* hexagonal AlB2(0001)/tetragonal Si3Ge(112) [diamond structure (110)]: r2SCAN+rVV10 (remark: this method failed a lab check: work of separation) work of separation 2.01 J/m2